RbKNbBr6 in P-31c by r²SCAN+rVV10 → magnitude of C_Q(K) 1.34 MHz, highest-frequency K NQR line 0.669 MHz, electric field gradient V_zz at Nb 14.1 ×10²¹ V/m², EFG asymmetry parameter η at the Nb site 0.02, magnitude of C_Q(Nb) 109 MHz, highest-frequency Nb NQR line 18.1 MHz
Ca2Cu3ZnSn4 in P-4m2 by r2SCAN → magnitude of C_Q(Zn) 4.82 MHz, highest-frequency Zn NQR line 1.45 MHz
CaPdZnGa in R3m by r2SCAN → magnitude of C_Q(Pd) 168 MHz, highest-frequency Pd NQR line 50.3 MHz, electric field gradient V_zz at Zn 6.83 ×10²¹ V/m², EFG asymmetry parameter η at the Zn site 0.00, magnitude of C_Q(Zn) 20.1 MHz, highest-frequency Zn NQR line 6.04 MHz
Ba3GdScS6 in R-3c by r²SCAN+rVV10 → magnitude of C_Q(Gd) 587 MHz, highest-frequency Gd NQR line 294 MHz, electric field gradient V_zz at Sc -0.93 ×10²¹ V/m², EFG asymmetry parameter η at the Sc site 0.00, magnitude of C_Q(Sc) 4.94 MHz, highest-frequency Sc NQR line 1.06 MHz
CaInSn4 in Cmmm by r2SCAN → magnitude of C_Q(In) 134 MHz, highest-frequency In NQR line 21.8 MHz
CaPdAgGe2 in I-4m2 by r2SCAN → magnitude of C_Q(Ge) 17.1 MHz, highest-frequency Ge NQR line 2.86 MHz
TiRuP in Pnma by r2SCAN → magnitude of C_Q(Ru) 36.8 MHz, highest-frequency Ru NQR line 11.0 MHz, electric field gradient V_zz at P 1.12 ×10²¹ V/m², EFG asymmetry parameter η at the P site 0.22
NaBiCoF6 in P-31c by r²SCAN+U → magnitude of C_Q(Bi) 16.7 MHz, highest-frequency Bi NQR line 2.78 MHz, electric field gradient V_zz at Co 9.86 ×10²¹ V/m², EFG asymmetry parameter η at the Co site 0.00, magnitude of C_Q(Co) 100 MHz, highest-frequency Co NQR line 21.5 MHz